DFT results

Cr2TiSe4 [C2/m] / r²SCAN / volume of the conventional unit cell 284.5 Å³ / number of atoms in the cell 14